DFT results

[HSE06] ZrTi2C3 in I4/mmm, N substituting for C (next to 2 Ti and 4 Zr), 1 in 15: near-Fermi-level density of states (DOS, window half-width ≈ 0.4 eV) = 0.116 states/eV per atom
[r2SCAN+D4] GaSb (gallium antimonide): volume = 28 Å3/atom
[r2SCAN] K2LiCuH4 in No. 70: me* along a = 0.34 mₑ, electron effective mass along [010] = 0.61 mₑ, effective electron mass in the c direction = 0.65 mₑ
[r2SCAN] SrAgAlF6 in No. 163: average Bader charge of Ag = 0.78 e, average Bader charge of Sr = 1.76 e, average Bader charge of Al = 2.64 e, average Bader charge of F = -0.86 e